Computed values

We ran PBE+D3(BJ) on Ti$_{2}$CO$_{2}$ (No. 119) and found that its conventional cell volume is 125.5 Å³ and its number of atoms in the cell is 10.
We ran PBEsol on ScMn2Si2 (I4/mmm) and found that its conventional cell volume is 141.2 Å³, its number of formula units Z is 2 and its volume per atom is 14.12 Å³.
We ran r²SCAN on Li$_{2}$CuO$_{2}$F (No. 12) and found that its conventional cell volume is 215.8 Å³, its number of atoms in the cell is 24 and its volume per atom is 8.990 Å³.
We ran HSEsol on NaAgC2 (P4/mmm) and found that its conventional cell volume (Z = 1) is 73.22 Å³ and its volume per atom is 18.30 Å³.